Computed values

r2SCAN+rVV10 run on As2Mg2Zn (#156) finished: unit cell volume (Z = 1) = 99.10 Å³
r²SCAN run on Mo2O3 (#167) finished: unit cell volume (hexagonal axes, Z = 6) = 313.8 Å³
SCAN run on rutile-type O2Ru finished: unit cell volume = 62.17 Å³, number of atoms in the cell = 6, volume per atom = 10.36 Å³
r²SCAN run on CdF4In2 (#139) finished: unit cell volume (Z = 2) = 260.7 Å³
HSE run on CsMg4PAs2 (P4/mmm) finished: unit cell volume (Z = 1) = 211.4 Å³
r²SCAN run on FeInO3 (#12) finished: unit cell volume = 252.0 Å³, number of atoms in the cell = 20
r²SCAN run on Ba3H2Sn (#63) finished: unit cell volume = 789.4 Å³, number of atoms in the cell = 24
r²SCAN run on Co2TiSnO6 (R3) finished: unit cell volume (hexagonal axes, Z = 3) = 324.1 Å³